* Sn2AsS in No. 166, -2.4% [11-20] uniaxial strain: r²SCAN lowest optical-branch frequency at the BZ center (negative for an imaginary mode) -43.27 1/cm
* Ti2InC in P63/mmc: HSE06 lowest optical-branch frequency at the BZ center (negative for an imaginary mode) 68.48 1/cm
* Ba2LaNbO6 in C2/m, -1% uniaxial strain along [100]: PET-MAD-S 1.6 (machine-learned potential) lowest optical-branch frequency at the BZ center (negative for an imaginary mode) 48.97 1/cm
* D022 tantalum trialuminide, (001) plane strained biaxially by +1%: HSE06 lowest optical-branch frequency at the BZ center (negative for an imaginary mode) 163.2 1/cm
* TiGa2Al3 in No. 115: HSE06 lowest optical-branch frequency at the BZ center (negative for an imaginary mode) 88.73 1/cm
* K3TaS4 in No. 215: GGA-PBEsol lowest optical-branch frequency at the BZ center (negative for an imaginary mode) 37.42 1/cm, average κL at 300 K 0.469 W/m-K, κl,avg (300 K, no isotope scattering) 0.469 W/m-K
* IrRhCdGa in No. 216: LDA+SOC lowest optical-branch frequency at the BZ center (negative for an imaginary mode) 144.7 1/cm
* Sn2S2SeTe in No. 156: HSE06+D3(BJ) lowest optical-branch frequency at the BZ center (negative for an imaginary mode) 30.11 1/cm
* LuInS2 in No. 194: GGA-PBEsol lowest optical-branch frequency at the BZ center (negative for an imaginary mode) 35.23 1/cm, average electronic part of the relative permittivity 9.416, directionally averaged long-wavelength refractive index 3.068
* ScTi2CrO6 in No. 146: SevenNet-0 (machine-learned potential) lowest optical-branch frequency at the BZ center (negative for an imaginary mode) -42.76 1/cm
* Hf3TiC2Ge2 in No. 156: PET-OMat-S (machine-learned potential) lowest optical-branch frequency at the BZ center (negative for an imaginary mode) 63.63 1/cm
* CdInGaTe4 in No. 82: r²SCAN lowest optical-branch frequency at the BZ center (negative for an imaginary mode) 48.55 1/cm
* LaHfAs in No. 129: HSEsol lowest optical-branch frequency at the BZ center (negative for an imaginary mode) 92.91 1/cm
* TiRu2RhAl2 in No. 99: GGA-PBEsol lowest optical-branch frequency at the BZ center (negative for an imaginary mode) 118.9 1/cm, phonon contribution to the basal-plane electrical resistivity at 300 K 9.076 μΩ-cm, phonon-limited resistivity along the c axis at 300 K 7.020 μΩ-cm, EPC constant λ 0.164, conduction-electron mean free path at 300 K 18.05 nm
* Cd3Sn3Se2Te4 in No. 12: PET-MAD-S 1.6 (machine-learned potential) lowest optical-branch frequency at the BZ center (negative for an imaginary mode) -29.67 1/cm
* Ba2NiLi in R3m: PET-OMat-S (machine-learned potential) lowest optical-branch frequency at the BZ center (negative for an imaginary mode) 34.30 1/cm
* wurtzite boron phosphide, +0.8% [0001] uniaxial strain: r²SCAN lowest optical-branch frequency at the BZ center (negative for an imaginary mode) 226.5 1/cm, average κL at 300 K 393.9 W/m-K, κ_lat ⊥ c at 300 K 422.2 W/m-K, c-axis lattice thermal conductivity at 300 K 337.2 W/m-K, κl,avg (300 K, no isotope scattering) 428.9 W/m-K; vs observed: unstrained BP (cubic, F-43m): thermal conductivity = 500 W/(m K) (298 K); unstrained BP (zincblende, F-43m): thermal conductivity = 4.6 W/(cm K)
* ZrNb3C3 in No. 160: MACE-MPA-0 (machine-learned potential) lowest optical-branch frequency at the BZ center (negative for an imaginary mode) 76.22 1/cm
* Ba4BiSbO8 in No. 65: r²SCAN lowest optical-branch frequency at the BZ center (negative for an imaginary mode) -84.58 1/cm, average electronic part of the relative permittivity 4.448, directionally averaged long-wavelength refractive index 2.109
* Zn2SnSe4 in No. 82: r²SCAN lowest optical-branch frequency at the BZ center (negative for an imaginary mode) 71.77 1/cm
* HfTi2Ag3 in No. 123: PET-OMat-S (machine-learned potential) lowest optical-branch frequency at the BZ center (negative for an imaginary mode) 64.64 1/cm
* CuSn3O4 in Pmm2: rVV10 lowest optical-branch frequency at the BZ center (negative for an imaginary mode) 78.79 1/cm
* CoAgTe4 in P2/m: HISS lowest optical-branch frequency at the BZ center (negative for an imaginary mode) 63.12 1/cm
* cristobalite-type boron arsenate, (110) plane strained biaxially by +2.4%: GGA-PBEsol lowest optical-branch frequency at the BZ center (negative for an imaginary mode) 186.9 1/cm, average κL at 300 K 35.17 W/m-K, κ_lat ⊥ c at 300 K 36.30 W/m-K, c-axis lattice thermal conductivity at 300 K 32.92 W/m-K, κl,avg (300 K, no isotope scattering) 35.25 W/m-K
* Cu2GeSe2Te in No. 44: GGA-PBEsol lowest optical-branch frequency at the BZ center (negative for an imaginary mode) 51.28 1/cm, average κL at 300 K 6.344 W/m-K, κl,avg (300 K, no isotope scattering) 6.452 W/m-K
* TaMo8 in No. 139, shear strain of +2.25% between the [001] and [100] directions: GGA-PBEsol lowest optical-branch frequency at the BZ center (negative for an imaginary mode) 127.2 1/cm
* TiRhPdAg in No. 47: GGA-PBEsol lowest optical-branch frequency at the BZ center (negative for an imaginary mode) 99.92 1/cm
* dhcp gold: r²SCAN lowest optical-branch frequency at the BZ center (negative for an imaginary mode) 28.73 1/cm
* Ta2Ag in No. 139: AM05 lowest optical-branch frequency at the BZ center (negative for an imaginary mode) 89.91 1/cm
* HfIr2Ga in No. 139, (001) plane strained biaxially by -1.6%: HSE06 lowest optical-branch frequency at the BZ center (negative for an imaginary mode) 127.7 1/cm
* Ga2Al3Sb5 in No. 8: r²SCAN lowest optical-branch frequency at the BZ center (negative for an imaginary mode) 55.91 1/cm
* germanium tetrafluoride in No. 217: LDA lowest optical-branch frequency at the BZ center (negative for an imaginary mode) 145.1 1/cm